Q: What does r²SCAN+U give for the calcium scandium molybdenum oxide CaScMoO4 (Pnma)?
A: The volume of the unit cell is 331.8 Å³, the number of atoms in the cell is 28 and the volume per atom is 11.85 Å³.

Task: estimate the DFT-r2SCAN result for the rhenium beryllium tin arsenide ReBe16Sn15As32 (P-4).
Answer: unit cell volume 1413 Å³ and number of formula units Z 1

Q: What does DFT-r2SCAN give for BaSr15Sc32O64 (Fmm2)?
A: The cell volume is 5658 Å³ and the number of formula units Z is 4.

Task: estimate the MACE-MPA-0 (machine-learned potential) result for Fe2Mn (P-3m1).
Answer: volume of the conventional unit cell (Z = 1) 33.22 Å³

Task: estimate the DFT-HSE06 result for LaAgTi2O6 (P4/mmm).
Answer: unit cell volume (10 atoms) 116.2 Å³

Q: What does DFT-PBEsol give for Ba3Ge2Si2 (Immm)?
A: The volume of the conventional unit cell is 398.4 Å³ and the number of atoms in the cell is 14.

Task: estimate the DFT-r2SCAN result for Hf5Fe2Cu (P4/mmm).
Answer: cell volume 563.8 Å³ and number of formula units Z 4

Q: What does MACE-MPA-0 (machine-learned potential) give for VFe2Ni9 intermetallic (Immm)?
A: The unit cell volume (24 atoms) is 270.4 Å³.

Q: What does r²SCAN+rVV10 give for I2O6Pb (P-3)?
A: The cell volume V is 141.3 Å³ and the number of atoms in the cell is 9.

Q: What does r²SCAN+D3(BJ) give for C26H10N4 (P-1) (remark: doubtful: two programs disagree under rVV10)?
A: The cell volume V (40 atoms) is 433.2 Å³.

Q: What does DFT-PBEsol give for LiRhAl2 intermetallic (Fm-3m)?
A: The unit cell volume (16 atoms) is 214.1 Å³.

Q: What does r²SCAN+U give for the cesium plutonium oxide CsPu2O6 (P-1)?
A: The conventional cell volume (Z = 2) is 349.7 Å³.

Q: What does DFT-r2SCAN give for GeO4V (I4_1md)?
A: The unit cell volume is 229.2 Å³, the number of atoms in the cell is 24 and the volume per atom is 9.550 Å³.

Task: estimate the DFT-r2SCAN result for TmPdGa2 intermetallic (Cmcm).
Answer: cell volume 284.6 Å³, number of formula units Z 4 and volume per atom 17.79 Å³

Task: estimate the DFT-HSE06 result for LaAu2ZnAl2 intermetallic (P-3m1).
Answer: cell volume V (Z = 1) 121.8 Å³

Task: estimate the r²SCAN+rVV10 result for Cl2Cs3Te2 (I4/mmm).
Answer: unit-cell volume 536.1 Å³, number of atoms in the cell 14 and volume per atom 38.29 Å³